Crystal	Functional	Remark	Result
Fm-3m Rh(100) on I41/a SrWO4(001)	r2SCAN+rVV10	this method failed a lab check: work of separation	work of interfacial separation 1.05 J m⁻²
LaRh(010) (Cmcm)/YGe₃(010) (Cmcm)	r2SCAN+rVV10	-	work of interfacial separation 2.53 J m⁻²; smallest cross-interface atomic separation 2.47 Å; work function of LaRh minus that of YGe₃ -2.17 eV
FeRh(110) (Pm3̄m)/ZnS(110) (F4̄3m)	r2SCAN+rVV10	this method failed a lab check: work of separation	work of interfacial separation 1.61 J m⁻²
Fm-3m LaSe(100) on P63/mmc AuSn(10-10)	r2SCAN+rVV10	-	work of interfacial separation 1.30 J m⁻²; smallest cross-interface atomic separation 3.13 Å; work function of LaSe minus that of AuSn -2.05 eV
V₃B₂(110) (P4/mbm)/Lu₂O₃(110) (Ia3̄)	r2SCAN+rVV10	this method failed a lab check: work of separation	work of interfacial separation 2.09 J m⁻²
I41/amd TbAsO4(100) on C2/m As2Te3(001)	r2SCAN+rVV10	-	work of interfacial separation 0.28 J m⁻²; smallest cross-interface atomic separation 2.95 Å; interface dipole Δ 0.19 eV
SrMnO₃(111) (Pm3̄m)/BaAl₂O₄(0001) (P6₃22)	r2SCAN+rVV10	-	work of interfacial separation 1.98 J m⁻²; smallest cross-interface atomic separation 1.83 Å; interface dipole Δ -0.0908 eV
Cu₃VS₄(110) (P4̄3m)/LaAlO₃(101̄4) (R3̄c)	r2SCAN+rVV10	-	work of interfacial separation 1.03 J m⁻²; smallest cross-interface atomic separation 1.93 Å
P6/mmm ThIr5(0001) on P-31c Ti3O(0001)	r2SCAN+rVV10	-	work of interfacial separation 7.06 J m⁻²; smallest cross-interface atomic separation 2.59 Å; work function of ThIr₅ minus that of Ti₃O 0.65 eV
Cu(111) on In2O3(0001) (corundum structure)	r2SCAN+rVV10	this method failed a lab check: a work of adhesion's change between two substrates	work of separation (WoS) 1.34 J m⁻²; work of adhesion W_ad (at most 2γ_metal) 1.34 J m⁻²; Young–Dupré contact angle 106 degrees
F-43m AlAs(110) on I-42d MgGeP2(101)	r2SCAN+rVV10	-	work of interfacial separation 0.92 J m⁻²; smallest cross-interface atomic separation 2.36 Å; interface dipole Δ 0.56 eV
Pd₃Te₂(010) (Cmcm)/CaHBr(001) (P4/nmm)	r2SCAN+rVV10	this method failed a lab check: work of separation	work of interfacial separation 0.44 J m⁻²